DFT results

Crystal, Case, Functional, Remark, Transfer energy from bulk Si to bulk ScSi [eV]
chlorine on an interstitial interface site of a ScSi(010) film on Si(001), 1.69×10¹⁴ per cm², HSE06, another sort of site lies lower; a lone dopant may differ; an idealized interface; the same calculation in r2SCAN failed its lab check, -1.70